First-principles data

formula	symmetry	case	functional	result
CaCuGe2O6	P21/c, No. 14	-	r2SCAN	hole effective mass along b 8.7 m_0; hole mass parallel to the c-axis 25 m_0
ZnSiN2	R3m	at 9 GPa	QSGW	calculated energy band gap 3.07 eV
PbSn3Te4	Cmmm, No. 65	-	HSE06	calculated minimum direct band gap 0.302 eV
Cs4La3CeS8	R-3m	-	r²SCAN+rVV10 shifted to the HSE06 gap	long-wavelength refractive index 1.99; high-frequency dielectric constant 3.95; n(589 nm) 2.04; zero-frequency electronic birefringence Δn(0) 0.062; Δn(589 nm) 0.070; reciprocal dispersive power 28
Y5In	Cmmm, No. 65	-	r2SCAN	relative change in magnetic moment per unit volumetric strain, (dM/M)/(dV/V) 1.95; bulk modulus B 44.9 GPa
Ag2BeGeS4	I-4	(110) surface, ending in half a plane of AgBe over S	r2SCAN	mean in-plane tensile surface stress -0.1 N/m
Tl5CmS4	C2/m, No. 12	-	r²SCAN+rVV10	E_f -0.88 eV/atom
Co2TiSi	Fm-3m, No. 225	neutral Ti-site vacancy, Ti-rich	r2SCAN	energy of formation 3.41 eV